{"formula": "HfNi₂Ga", "sg": "Immm", "xc": "DFT (PBEsol)", "unit cell volume (8 atoms) [Å³]": 108.1, "volume per atom [Å³]": 13.52}
{"formula": "FeIrGa", "sg": "Pnma", "xc": "r2SCAN+rVV10", "volume of the unit cell [Å³]": 161.8, "number of formula units Z": 4}
{"formula": "As2S3", "sg": "C2", "xc": "r2SCAN+D4", "cell volume V [Å³]": 488.4, "number of formula units Z": 4}
{"formula": "tin monosulfide", "sg": "I4/m", "xc": "r2SCAN meta-GGA", "conventional cell volume [Å³]": 487.7, "number of formula units Z": 8}